- BaIrGeBi (P4/nmm): HSE06 calculated bandgap energy 0.00 eV
- K2Fe4Cm2O11 (Cmmm): HSE06 calculated bandgap energy 0.00 eV
- SnAu₂K₂S₄ (P1̄, #2): optB88-vdW calculated bandgap energy 1.47 eV [measured: band gap 2.75 eV (triclinic)]
- C₁₃H₁₀FNO₄S (Pc, #7): HSE06 calculated bandgap energy 3.72 eV
- C₅H₃AgN₆ (P2₁/c, #14): HSE06 calculated bandgap energy 2.56 eV
- Mg3Ti2O7 (Cmc21): GW (G₀W₀@r2SCAN) calculated bandgap energy 5.13 eV
- Yb5O4(SeO3)2Cl3 (C2/m): HSE06 calculated bandgap energy 3.92 eV
- RuTi₂ (P3̄m1, #164): r2SCAN calculated bandgap energy 0.00 eV
- SnSi₃O₈ (Immm, #71), uniaxially strained by -2.25% along [100], zero transverse strain: HSE06@PBE calculated bandgap energy 6.14 eV
- CuRbCsAs (P2₁/m, #11): HSE06 calculated bandgap energy 1.56 eV
- TlBr₂ (I4₁/a, #88): HSE06 calculated bandgap energy 2.38 eV
- Zr2S2IBr (Pmm2): HSE06 calculated bandgap energy 0.00 eV
- Ir₄Ge₅ (P4̄c2, #116): HSE06 calculated bandgap energy 0.43 eV
- CuPt-ordered GaInP₂: HSE06 calculated bandgap energy 1.54 eV [measured: band gap 1.85 eV (CuPt-ordered, 298 K, ordered alloy, smallest gap observed)]
- Co₃O₄ (Fd3̄m, #227): GW (G₀W₀@r2SCAN) calculated bandgap energy 1.92 eV
- Ba3VBS7 (Pnma): HSE06 calculated bandgap energy 2.24 eV